Calculated properties

DFT-HSE06 predicts that cubic Sc4P3Bi (space group Pm-3m, no. 221) has a unit cell volume (8 atoms) of 166.4 Å³ and a volume per atom of 20.81 Å³.
PET-OMat-S (machine-learned potential) gives CdCo2Sb2P6O24 (space group R-3) a cell volume V (hexagonal axes) of 1365 Å³ and a number of formula units Z of 3.
PET-OMAD-S (machine-learned potential) gives hexagonal Ti2WC2Si (space group P6_3mc, no. 186) a unit cell volume of 140.0 Å³ and a number of atoms in the cell of 12.
DFT-r2SCAN predicts that Y2Cu2Si3 (space group Cmcm) has a unit cell volume (28 atoms) of 480.2 Å³.
SOGGA predicts that geikielite (magnesium titanate) has a conventional cell volume (hexagonal axes) of 304.7 Å³ and a number of formula units Z of 6.
DFT-r2SCAN predicts that orthorhombic Mo2CrIr5 (space group Amm2, no. 38) has a volume of the conventional unit cell (Z = 2) of 228.0 Å³.
DFT-r2SCAN predicts that orthorhombic KCuTe4 (space group P2_12_12_1, no. 19) has a unit-cell volume of 795.4 Å³ and a number of atoms in the cell of 24.
DFT-r2SCAN gives tetragonal cesium tetrafluoroargentate(III) (space group I4/mcm, no. 140) a volume of the conventional unit cell (24 atoms) of 496.6 Å³.